DFT results

At the r²SCAN level, RbLi2AsS4 in I-42m shows an electronic part of the relative permittivity at the r²SCAN level of 3.98.
At the PBE level, TaMoN2 in P-6m2 (remark: without LO-TO splitting) shows a highest Γ-point phonon frequency of 573 cm^-1.
According to WC, zinc-blende CdTe in F-43m (+1.2% biaxial strain in the (001) plane) has a theoretical direct gap Eg,dir of 0.533 eV. In experiments on unstrained CdTe (F-43m), the band gap is 1.49 eV (300 K).
According to r²SCAN, BaCo2Se2 in I4/mmm has a density ρ of 6.66 g/cm3, a crystal binding energy relative to isolated atoms of 4.11 eV/atom and an electronic density of states at the Fermi level N(EF) of 0.397 per eV per atom.
At the PBEsol level, TiSiC2 in R3m (remark: doubtful) shows an effective mass of electrons of 0.78 mₑ.
According to r²SCAN, EuNi2Si2 in I4/mmm has a maximum magnetic moment on an individual atom of 6.65 μB, a saturation magnetization of 0.00 T, an absolute value of the spin polarization at EF of 0.0 % and an energy of the lowest non-ferromagnetic order relative to the ferromagnetic state of -25 meV per magnetic atom.
According to PBEsol, NaPd2Si2 in I4/mmm has a constant-volume pressure rise per kelvin at 300 K from DFT-PBEsol of 4.00 MPa/K.
According to GW (G₀W₀@PBE), 2H-carborundum (P = 2 GPa) has a theoretical band gap of 3.12 eV. Measurements on SiC (2H, P63mc) at ambient pressure find a band gap of 3.33 eV (indirect, exciton gap).